Computed values

## CaBeP$_2$ (Pnma, #62)
DFT (r2SCAN) results
total magnetic moment per atom: 0.00 Bohr magnetons per atom

## VCr$_3$ (Fm$\bar{3}$m, #225)
DFT (r2SCAN) results
maximum on-site magnetic moment: 2.29 μB
saturation magnetization: 0.11 T
modulus of the electron spin polarization P(E$_F$): 57 %
FM stabilisation energy against the most favourable competing order: -93 meV per magnetic atom

## Cmcm Al2TiO5(010) on F-43m ZnSe(110)
r2SCAN+rVV10 with HSE06 band edges results
VBM of Al$_2$TiO$_5$ relative to ZnSe: -2.70 eV
CBM of Al$_2$TiO$_5$ relative to ZnSe: -0.32 eV

## V$_3$Cr$_3$Sn$_2$ (R32, #155)
DFT (r2SCAN) results
average Bader volume per V atom: 13.4 Å^3
average Bader volume per Cr atom: 14.4 Å^3
average Bader volume per Sn atom: 23.6 Å^3

## Ce(SeO3)2 (P21/c)
DFT (r2SCAN) results
elastic stiffness constant C$_{11}$: 123 GPa
elastic stiffness constant C$_{12}$: 34.4 GPa
elastic stiffness constant C$_{13}$: 22.8 GPa
elastic stiffness constant C$_{22}$: 87.8 GPa
elastic stiffness constant C$_{23}$: 29.4 GPa
elastic stiffness constant C$_{33}$: 48.3 GPa

## hexagonal VSi$_2$
DFT (r2SCAN) results
relative change in cell parameter a (%) for a relative volume change of 1%: 0.36
percentage lattice strain Δc/c at 1% volume dilatation: 0.28

## Fe$_2$RhGa (F$\bar{4}$3m, #216)
DFT (r2SCAN) results
d(log moment)/d(log volume): 1.02
K: 173 GPa

## C$_2$H$_6$N$_2$O (P2$_1$/c, #14)
r2SCAN+rVV10 results
N 2p electron count per atom (filled states): 3.9
barycentre of the filled part of the N 2p band referenced to the valence band edge E$_v$: -4.68 eV

## Li$_2$IrSi$_3$ (P6$_3$/mmc, #194)
DFT (r2SCAN) results
formation energy per atom: -0.51 eV/atom

## ilmenite-type NiMnO$_3$ (R$\bar{3}$, #148)
r2SCAN+U results
maximum on-site magnetic moment: 2.57 μB
saturation magnetization: 0.25 T
FM stabilisation energy against the most favourable competing order: -62.1 meV per magnetic atom
observed: ordered moment = 2.2 μB (for Mn, neutron diffraction), saturation magnetisation = 0.126 T (ilmenite, 298 K)

## Cs$_2$Ni$_3$Se$_4$ (Fmmm, #69)
r2SCAN+rVV10 results
mean force-constant self-term for Cs: 34 N/m
mean force-constant self-term for Ni: 160 N/m
mean force-constant self-term for Se: 135 N/m

## ZrTiCu (I4mm, #107)
DFT (r2SCAN) results
average Bader volume per Zr atom: 19.2 Å^3
average Bader volume per Ti atom: 13.3 Å^3
average Bader volume per Cu atom: 19.1 Å^3

## RbTc2F11 (Ibam)
DFT (r2SCAN) results
nearest-neighbour Tc–F distance: 1.85 Å
nearest-neighbour Rb–F distance: 2.93 Å

## CuInTe$_2$ (I$\bar{4}$2d, #122)
r2SCAN+rVV10 results
Cu 3d electron count per atom (filled states): 9.8
barycentre of the filled part of the Cu 3d band referenced to the valence band edge E$_v$: -2.32 eV
In 5s electron count per atom (filled states): 1.2
barycentre of the filled part of the In 5s band referenced to the valence band edge E$_v$: -6.45 eV
In 5p electron count per atom (filled states): 1.7
Te 5s electron count per atom (filled states): 1.7

## Fe$_8$Co$_7$Pd (Pm$\bar{3}$m, #221)
DFT (r2SCAN) results
total magnetic moment per atom: 2.35 Bohr magnetons per atom

## Hf$_4$CrN$_3$ (P6$_3$/mmc, #194), Ti replacing Hf (Ti$_{Hf}$) (3-fold site), 12.5% Ti doping
PBEsol+DMFT results
largest local d moment surviving at long times in the paramagnet: 3.543 μB
highest instantaneous on-site magnetic moment of the d electrons: 3.820 μB